formula, space group, functional, remark, result
monoclinic CuIn2AsTe2, "Cm, no. 8", r²SCAN+rVV10, -, cell volume V (Z = 2) 352.1 Å³
orthorhombic Pt-Rh-Zn compound PtRh2Zn, "Cmmm, no. 65", vdW-DF2, -, cell volume V 126.9 Å³; number of formula units Z 2
tetragonal sodium rhenium oxide (NaReO4), "I4_1/amd, no. 141", r²SCAN+rVV10, -, cell volume V (24 atoms) 378.6 Å³
tetragonal Ru-Rh compound Ru5Rh4, "I4/mmm, no. 139", r²SCAN+rVV10, -, cell volume V (Z = 2) 242.8 Å³
tetragonal Ag5F4Br, "I4/m, no. 87", r2SCAN meta-GGA, -, cell volume V (20 atoms) 328.2 Å³
orthorhombic magnesium nickel germanide (MgNiGe2), "Cmcm, no. 63", r2SCAN meta-GGA, -, cell volume V (16 atoms) 262.5 Å³; volume per atom 16.41 Å³
Cu2ZnSnS4, I-42m, r²SCAN50, -, cell volume V 320.2 Å³; number of formula units Z 2
cubic cobalt palladium nitride (Co3PdN), "Pm-3m, no. 221", DFT (PBE), -, cell volume V (5 atoms) 54.85 Å³
cubic Mn-Al compound MnAl4, "Im-3m, no. 229", PET-OMat-S (machine-learned potential), -, cell volume V 176.8 Å³; number of atoms in the cell 10; volume per atom 17.68 Å³
rock-salt TaC, Fm-3m, HSE06 hybrid DFT, -, cell volume V (Z = 4) 88.08 Å³; volume per atom 11.01 Å³
monoclinic titanium molybdenum tungsten carbide (Ti4MoWC4), "Pm, no. 6", SevenNet-l3i5 (machine-learned potential), -, cell volume V 119.8 Å³; number of formula units Z 1; volume per atom 11.98 Å³
PtIn2, Fm-3m, r2SCAN meta-GGA, -, cell volume V (12 atoms) 262.9 Å³
AgSn2Se3, Immm, r2SCAN meta-GGA, -, cell volume V (Z = 2) 293.2 Å³
hexagonal Sr-Ca-Sn compound SrCaSn, "P-62m, no. 189", r2SCAN meta-GGA, -, cell volume V (Z = 3) 316.0 Å³
tetragonal palladium germanide (Pd3Ge), "I4/mcm, no. 140", r2SCAN meta-GGA, -, cell volume V (Z = 4) 238.6 Å³
tetragonal Fe-Co-Al compound FeCo3Al2, "P4/mmm, no. 123", DFT (PBEsol), -, cell volume V (Z = 1) 67.36 Å³; volume per atom 11.23 Å³
orthorhombic barium lead oxide (BaPb2O3), "Imma, no. 74", SevenNet-l3i5 (machine-learned potential), -, cell volume V (24 atoms) 586.5 Å³
HfZr3VO10, R3m, r2SCAN meta-GGA, -, cell volume V (hexagonal axes) 471.9 Å³; number of formula units Z 3
alpha-As2Te3, "C2/m, no. 12", rev-vdW-DF2, -, cell volume V 574.7 Å³; number of atoms in the cell 20
hexagonal cesium tantalum sulfide (CsTaS3), "P6_3/mmc, no. 194", HSE06 hybrid DFT, -, cell volume V 290.5 Å³; number of formula units Z 2; volume per atom 29.05 Å³
Al2SbAsO6, R3, rev-vdW-DF2, -, cell volume V (hexagonal axes) 403.2 Å³; number of atoms in the cell 30
triclinic B5P2AsBiSb, "P1, no. 1", HSE03, -, cell volume V 145.7 Å³; number of formula units Z 1
tetragonal La-Zr-Ir compound LaZr2Ir2, "I4/mmm, no. 139", WC, -, cell volume V (10 atoms) 222.6 Å³; volume per atom 22.26 Å³
VW, P4/nmm, r2SCAN meta-GGA, -, cell volume V 58.16 Å³; number of formula units Z 2
rhombohedral VSiC2, "R3m, no. 160", PET-MAD-S 1.6 (machine-learned potential), -, cell volume V (hexagonal axes) 130.6 Å³; number of atoms in the cell 12
rhombohedral strontium tin telluride (SrSnTe2), "R-3m, no. 166", r2SCAN meta-GGA, -, "cell volume V (hexagonal axes, Z = 3) 426.2 Å³"
Hf5Ti4, P63/mcm, r2SCAN meta-GGA, -, cell volume V 359.8 Å³; number of formula units Z 2
monoclinic manganese aluminum boride (MnAl2B6), "C2/m, no. 12", DFT (PBEsol), -, cell volume V (18 atoms) 145.6 Å³
rhombohedral platinum cobalt silicide (PtCoSi4), "R-3m, no. 166", DFT (PBEsol), -, cell volume V (hexagonal axes) 253.4 Å³; number of atoms in the cell 18
Ba2BiAlO6, Fm-3m, r²SCAN+rVV10, -, cell volume V 531.6 Å³; number of atoms in the cell 40
Li8Cu, I4/mmm, r2SCAN meta-GGA, doubtful, cell volume V 317.5 Å³; number of formula units Z 2
CdZnTe2, Pmm2, r2SCAN meta-GGA, -, cell volume V 381.5 Å³; number of formula units Z 3